Compound	Space group	Case	Method	Remark	Result	expt.
CrF5	Pbcm	-	TASK	-	maximum local spin moment 1.140 μ_B	-
Ni<sub>3</sub>InSnS<sub>2</sub>	R-3m	-1.5% biaxial strain in the (0001) plane	PBEsol	-	volume per atom 15.3 Å³ per atom	-
Fe<sub>2</sub>Ti<sub>3</sub>V(PO<sub>4</sub>)<sub>6</sub>	P1	-	r2SCAN+U	-	second-order elastic constant C<sub>11</sub> 207 GPa; second-order elastic constant C<sub>12</sub> 110 GPa; second-order elastic constant C<sub>13</sub> 102 GPa; second-order elastic constant C<sub>22</sub> 202 GPa; second-order elastic constant C<sub>23</sub> 112 GPa; second-order elastic constant C<sub>33</sub> 222 GPa	-
hexagonal CrH	P6<sub>3</sub>/mmc	-	r2SCAN0	-	site-resolved spin magnetic moment of Cr 3.24 μ_B	-
RbBaNpO<sub>4</sub>	I4mm	-	r2SCAN+U	-	E<sub>f</sub> -2.98 eV atom⁻¹	-
V<sub>5</sub>W<sub>2</sub>Cr	I4/mmm	Ni-for-Cr substitution, 1 in 4	PBEsol	-	N(E) within ~0.4 eV of E<sub>F</sub> 1.022 states/eV per atom	-
Hf<sub>2</sub>CrCo<sub>3</sub>	R-3m	-	r2SCAN	-	zz component of the Hf electric-field-gradient tensor in its principal axis system 3.51 ×10²¹ V/m²; EFG asymmetry (Hf) 0.00; magnitude of the Hf quadrupole coupling constant 286 MHz; position of the highest-frequency peak in the hafnium NQR spectrum 61.2 MHz; zz component of the Cr electric-field-gradient tensor in its principal axis system -2.73 ×10²¹ V/m²; EFG asymmetry (Cr) 0.00	-
TiP<sub>2</sub>O<sub>6</sub>F<sub>2</sub>	P-3m1	-	rVV10	-	computed band gap 2.28 eV	-
cubic CoO	Fm-3m	on the r2SCAN+U structure	r2SCAN+U with independent particles and G0W0's gap, at 589 nm	-	refraction index 2.47; birefringence magnitude 0.0551	refractive index = 2.33 (B1, at 589 nm)
Al<sub>5</sub>GaP<sub>5</sub>As	Pmm2	-	SCAN+rVV10	-	hole eff. mass (directional harmonic avg.) 0.354 m₀	-
Sc2MgPd2Zn2	C2/m	-	r2SCAN	-	zz component of the Zn electric-field-gradient tensor in its principal axis system -2.61 ×10²¹ V/m²; EFG asymmetry (Zn) 0.03; magnitude of the Zn quadrupole coupling constant 7.71 MHz; position of the highest-frequency peak in the zinc NQR spectrum 2.31 MHz	-
TaMo<sub>8</sub>	I4/mmm	-	r2SCAN	-	volume per atom 15.9 Å³ per atom	-
TlLaSTe	R3m	on the lattice of KLaSTe	r2SCAN	-	average nearest-neighbor distance ⟨d<sub>NN</sub>⟩ 3.096 Å; ⟨d<sub>NN</sub>⟩ (Tl site, 6-fold coordination) 3.433 Å	-
double perovskite Sr<sub>2</sub>InReO<sub>6</sub>	-	-	r2SCAN	-	shear modulus 68.1 GPa; tensile modulus 179 GPa; Poisson's ratio 0.32; density ρ 7.20 g cm⁻³; K 162 GPa; universal anisotropy index (5G_V/G<sub>R</sub> + K<sub>V</sub>/K<sub>R</sub> − 6) 0.15	-
FeRh<sub>2</sub>Pt<sub>8</sub>	C2/m	-	r2SCAN	-	mean atoms-in-molecules (AIM) basin volume for Fe 9.4 Å^3; mean atoms-in-molecules (AIM) basin volume for Rh 13.6 Å^3; mean atoms-in-molecules (AIM) basin volume for Pt 15.8 Å^3	-
GeSi<sub>2</sub>	I4<sub>1</sub>/amd	at 1.5 GPa	r2SCAN	doubtful: two programs disagree under PBEsol	c-axis lattice thermal conductivity at 300 K 55.36 W/(m K)	-